Formula & Symmetry & Theory & Result \\
\hline
Y$_{2}$Zr$_{4}$Pt$_{5}$Rh & I4/mmm & PBEsol+DMFT & γ 22.14 mJ/(mol K²) \\
In$_{5}$Ga$_{2}$Sn$_{5}$ & C2/m & r2SCAN meta-GGA & hull distance 128 meV atom⁻¹; cohesive energy of the solid 2.70 eV/atom; density of states at the Fermi energy 0.46 per eV per atom; bare Sommerfeld coefficient 13.0 mJ/(mol K²); mass density 7.06 g/cm³; ΔE$_{f}$ with SOC 0.130 eV/atom \\
neodymium niobate (NdNbO4) & C2/c & r2SCAN meta-GGA & vibrational contribution to the entropy at 50 K 8.4 J/(mol K); vibrational contribution to the entropy at 100 K 31.8 J/(mol K); vibrational contribution to the entropy at 200 K 82.2 J/(mol K); vibrational contribution to the entropy at 298 K 123.6 J/(mol K); vibrational contribution to the entropy at 600 K 213.6 J/(mol K); vibrational contribution to the entropy at 1000 K 286.2 J/(mol K) \\
Fe$_{5}$Al$_{4}$Si & P4/mmm & PBEsol+DMFT & γ 46.31 mJ/(mol K²) \\
Ga$_{2}$AsSb & P3m1 & PET-OMAD-S (machine-learned potential) & third-law entropy at 298.15 K 147.68 J/(mol K) \\
CoAgSn$_{4}$ & P4/mmm & PBEsol+DMFT & γ 8.802 mJ/(mol K²) \\
V$_{6}$NiSb & Pm$\bar{3}$ & r2SCAN meta-GGA & hull distance 99 meV atom⁻¹; cohesive energy of the solid 4.53 eV/atom; density of states at the Fermi energy 0.81 per eV per atom; bare Sommerfeld coefficient 15.20 mJ/(mol K²); mass density 7.32 g/cm³; ΔE$_{f}$ with SOC -0.124 eV/atom \\
bulk PtPb & - & r2SCAN meta-GGA & volume change relative to the constituent elements -3.88 %; ΔH$_{f}$ -59.0 kJ/mol; energy relative to the lowest-energy decomposition products -30 kJ/mol; Young's modulus 92.3 GPa; B$_{0}$ 107 GPa; isotropic shear modulus G 34 GPa \\
ZrIr & Cmcm & r2SCAN meta-GGA & hull distance 32 meV atom⁻¹; cohesive energy of the solid 7.35 eV/atom; density of states at the Fermi energy 0.64 per eV per atom; bare Sommerfeld coefficient 3.02 mJ/(mol K²); mass density 12.93 g/cm³; ΔE$_{f}$ with SOC -0.932 eV/atom \\
NbTiMoS$_{6}$ & P3m1 & PBEsol+DMFT & γ 7.173 mJ/(mol K²) \\
Sc4PdGe3 & Pmm2 & r2SCAN meta-GGA & hull distance 71 meV atom⁻¹; cohesive energy of the solid 4.85 eV/atom; density of states at the Fermi energy 0.59 per eV per atom; bare Sommerfeld coefficient 11.12 mJ/(mol K²); mass density 5.45 g/cm³ \\
Mg$_{2}$Pt$_{3}$Ge & P6$_{3}$/mmc & r2SCAN meta-GGA & hull distance 36 meV atom⁻¹; cohesive energy of the solid 4.80 eV/atom; density of states at the Fermi energy 0.31 per eV per atom; bare Sommerfeld coefficient 4.32 mJ/(mol K²); mass density 11.83 g/cm³; ΔE$_{f}$ with SOC -0.713 eV/atom \\
Na$_{3}$AuS$_{2}$ & R$\bar{3}$c & r2SCAN meta-GGA & vibrational contribution to the entropy at 50 K 27.0 J/(mol K); vibrational contribution to the entropy at 100 K 77.4 J/(mol K); vibrational contribution to the entropy at 200 K 158.4 J/(mol K); vibrational contribution to the entropy at 298 K 212.4 J/(mol K); vibrational contribution to the entropy at 600 K 313.8 J/(mol K); vibrational contribution to the entropy at 1000 K 389.4 J/(mol K) \\
Heusler LuNi$_{2}$Sn & Fm$\bar{3}$m & r2SCAN meta-GGA & hull distance 40 meV atom⁻¹; cohesive energy of the solid 4.70 eV/atom; density of states at the Fermi energy 0.59 per eV per atom; bare Sommerfeld coefficient 5.56 mJ/(mol K²); mass density 10.7 g/cm³; ΔE$_{f}$ with SOC -0.482 eV/atom \\
Hf$_{3}$CoIr$_{2}$ & Cmmm & r2SCAN meta-GGA & hull distance 33 meV atom⁻¹; cohesive energy of the solid 7.16 eV/atom; density of states at the Fermi energy 0.43 per eV per atom; bare Sommerfeld coefficient 6.06 mJ/(mol K²); mass density 15.96 g/cm³; ΔE$_{f}$ with SOC -0.819 eV/atom \\
WMoNi14 & P4/mmm & r2SCAN meta-GGA & hull distance 43 meV atom⁻¹; cohesive energy of the solid 4.91 eV/atom; density of states at the Fermi energy 0.85 per eV per atom; bare Sommerfeld coefficient 32.0 mJ/(mol K²); mass density 10.35 g/cm³; ΔE$_{f}$ with SOC 0.011 eV/atom \\